Computed values

Within r²SCAN, Hf₂InGa in No. 123 (remark: metallic, and in good metals electrons carry most of the heat) is found to have a bulk over shear modulus of 1.92, a longitudinal sound speed of 4.09 km/s, a transverse sound speed of 2.27 km/s, a mean sound speed of 2.53 km/s, a Debye temperature of 279 K and a minimum lattice thermal conductivity of 0.66 W/(m K).
Within r²SCAN, ScRu₂Si in No. 225 (remark: metallic, and in good metals electrons carry most of the heat) is found to have a bulk over shear modulus of 2.74, a longitudinal sound speed of 6.23 km/s, a transverse sound speed of 3.09 km/s, a mean sound speed of 3.47 km/s, a Debye temperature of 428 K and a minimum lattice thermal conductivity of 1.2 W/(m K).